Simulation summary

crystal, space group, case, functional, remark, result
Cu2SnBr6, R-3, "sheet, 4 layers", rVV10, -, cleaving energy 0.3 J m⁻²
Cd4O2TeSe, I-4, -, SCAN+rVV10, -, atomic volume 22 Å3/atom
Ta2CuZn, P4mm, -, r²SCAN, -, atomic volume 15 Å3/atom
NiCu3, Pnma, -, r²SCAN, -, ε′(633 nm) -13; ε_2 at 633 nm 20
Li3Co3CrO8, C2/m, -, r2SCAN+U, -, calculated direct band gap 0.58 eV
ZnTeO4, Pbcn, -, r²SCAN, -, energy above the ground-state hull 0.0 meV per atom; E_coh 3.77 eV atom⁻¹; density ρ 6.34 g cm⁻³; ΔE_f with SOC -1.243 eV atom⁻¹
Ca5Zn4Ge, P4/mmm, "(110)-oriented surface, 5.1 Å film", r²SCAN, -, mean nearest-neighbour distance 2.838 Å; slab thickness between the outermost nuclei 4.031 Å; shortest interatomic contact 2.622 Å
amorphous Al2O3, -, "Hf on Al's site, mean over sites", HSE, this method missed its lab check; a learned potential made the glass; only 1 of 6 sites gave a value, ε_vert(+1→0) − E_VBM 5.78 eV; vertical trap depth below the conduction band edge for q = +1 → 0 -0.11 eV; ε_vert(0→-1) − E_VBM 5.89 eV; vertical trap depth below the conduction band edge for q = 0 → -1 -0.58 eV
CuNb3O8, P2_1/c, hole carriers, r2SCAN+SOC, "The undoped crystal's own electrons and holes change the coefficient by 10 μV/K or more up to 10¹⁹ per cm³ at 600 K and up to 10²⁰ at 900 K, and the second set's often at heavier doping and lower temperature too. Those values, of which some even have their sign reversed, hang on the gap, and on giving electrons and holes the same relaxation time. r2SCAN usually makes a gap too narrow. HSE06 gives these bands a gap of 1.76 eV; The holes are so heavy that they may hop rather than move in bands, which the calculation assumes", peak thermoelectric power factor per relaxation time at room temperature 5.7 ×10¹⁰ W/(m K² s); peak thermoelectric power factor per relaxation time at 600 K 5.5 ×10¹⁰ W/(m K² s)
KSrVO4, P2_12_12_1, at 600 K, r²SCAN, -, cubic anharmonic force as a percentage of the harmonic force at classical thermal displacements 22; 100 × κ_C/(κ_P + κ_C) 52
Y4AuGe8, Pmm2, -, r²SCAN, -, CIE L* 79; CIE 1976 a* coordinate 1; b* value 3; C* value in CIELAB color space 4
BiScRuO6, P-31c, -, r²SCAN, -, V_zz at the O nucleus 8.44 ×10²¹ V/m²; asymmetry parameter η of the O EFG tensor 0.57; magnitude of e²qQ/h at the O site 5.22 MHz; highest zero-field quadrupole resonance frequency of the O nuclei 1.48 MHz